Computed values

compound & symmetry & method & result & experimental value \\
\hline
KNa$_{2}$CuF$_{6}$ & P2$_{1}$/c & r²SCAN & Cu magnetic moment 1.22 μ_B & - \\
Tl$_{2}$CrU$_{2}$S$_{6}$ & C2/m & r2SCAN+rVV10 & Cr magnetic moment 2.94 μ_B; U magnetic moment 2.17 μ_B & - \\
Ca$_{8}$In$_{2}$Al & Immm & r²SCAN & Al magnetic moment -0.03 μ_B & - \\
MnCuAuZn & F$\bar{4}$3m & r²SCAN & Mn magnetic moment 4.03 μ_B; Cu magnetic moment 0.04 μ_B; Au magnetic moment 0.07 μ_B; Zn magnetic moment -0.04 μ_B & - \\
CaPu$_{2}$Se$_{4}$ & I$\bar{4}$2d & r²SCAN & Pu magnetic moment 4.87 μ_B; Se magnetic moment -0.08 μ_B & - \\
Rb$_{2}$CrCl$_{4}$ & I4/mmm & r2SCAN+U+rVV10 & Cr magnetic moment 3.51 μ_B & ordered moment 3.8 μB (K2NiF4 type, for Cr, 4.3 K, neutron scattering) \\
CsPu(AsO4)2 & P-3 & r²SCAN & Pu magnetic moment 2.78 μ_B & - \\
MnFe$_{15}$ & Pm$\bar{3}$m & r²SCAN & Mn magnetic moment -3.43 μ_B & - \\
Ba$_{2}$Sr & Immm & r²SCAN & Ba magnetic moment 0.07 μ_B & - \\
BaPaBr$_{6}$ & C2/m & r2SCAN+rVV10 & Pa magnetic moment 0.96 μ_B & - \\
BaNpTiO6 & P-31c & r2SCAN+U & Np magnetic moment 1.05 μ_B; O magnetic moment -0.05 μ_B & - \\
Nb$_{2}$Fe$_{5}$GeB$_{2}$ & P4/mbm & r²SCAN & Nb magnetic moment -0.03 μ_B & - \\
CuPuF$_{6}$ & P$\bar{1}$ & r²SCAN & Cu magnetic moment -0.79 μ_B; Pu magnetic moment 3.45 μ_B & - \\
Pb$_{3}$MnCl$_{8}$ & C222 & r2SCAN+U+rVV10 & Mn magnetic moment 4.50 μ_B & - \\
Nb$_{3}$MnFe$_{8}$ & R3m & r²SCAN & Mn magnetic moment 3.68 μ_B & - \\
EuB$_{12}$H$_{12}$ & P31c & r²SCAN & Eu magnetic moment 6.79 μ_B & - \\